DFT results

Crystal; Symmetry; Method; Result
InScSi₂O₇; C2; WC; "unit cell volume 259.7 Å³; number of atoms in the cell 22"
irarsite (IrAsS); P2₁3; r2SCAN+rVV10; "cell volume 194.5 Å³; number of formula units Z 4"
CuScY; I4mm; PET-OMat-S (machine-learned potential); "volume of the unit cell 134.2 Å³; number of atoms in the cell 6"
InNi₂Y₂; P4/mbm; PBE; "unit-cell volume 200.5 Å³; number of atoms in the cell 10"
PtFeAs₆; C2/m; r2SCAN; volume of the unit cell (Z = 4) 593.3 Å³
BeHg₂Te₃; Cmc2₁; r2SCAN+rVV10; "cell volume 715.9 Å³; number of formula units Z 4"
Ba₂NH (barium nitride hydride); P3̄m1; PBEsol; cell volume (4 atoms) 87.35 Å³
AlInN₂; Pna2₁; HSE06; "cell volume 202.4 Å³; number of formula units Z 4; volume per atom 12.65 Å³"
SrAg2Ge2; I4/mmm; SevenNet-l3i5 (machine-learned potential); "unit cell volume 222.4 Å³; number of atoms in the cell 10"
LuAsO₃; R3̄; PBE; "cell volume (hexagonal axes) 571.2 Å³; number of atoms in the cell 30"
TiAg4Al; Cmmm; EAM (force field); volume of the unit cell (12 atoms) 212.0 Å³
RuWSi; F4̄3m; PET-OMAD-S (machine-learned potential); "conventional cell volume 191.3 Å³; number of formula units Z 4"